[mBJ] rhombohedral Cl6KNa2Y (R3): computed electronic band gap = 6.48 eV
[r²SCAN+rVV10] monoclinic K5Pb2S5 (C2/m): real dielectric function ε1(633 nm) = 5.8, ε2 at 633 nm = 1.9
[r²SCAN+rVV10] Pb2InI5 (I4/mcm): computed electronic band gap = 2.05 eV
[DFT (PBEsol)] InSnSb (P3m1): frequency of the lowest Γ-point optical mode (negative values denote imaginary frequencies) = 84.90 cm^-1
[DFT (PBEsol)] monoclinic Ag3Br6ClI2 (C2/m): mean atomic volume = 29.0 Å^3/atom
[r2SCAN meta-GGA] CaBiVO5 (P-1): hole effective mass mh* at 19° from [010] = 1.4 m₀, mh* at 5° from [1−11] = 3.1 m₀, mh* at 18° from [10−1] = 20 m₀
[r2SCAN meta-GGA] triclinic ordered PtI0.75Br2.25 (P1): ρ_calc = 6.540 g/cm^3, mean nearest-neighbour distance = 2.498 Å, unit-cell parameter a = 6.636 Å, cell length b = 6.637 Å, lattice parameter c = 12.75 Å, average distance from I to its 2 nearest neighbors = 2.624 Å
[HSE06 hybrid DFT] tetragonal Al2CaGa4 (I4/mmm): density of states within about 0.2 eV of the Fermi energy = 0.359 states/eV per atom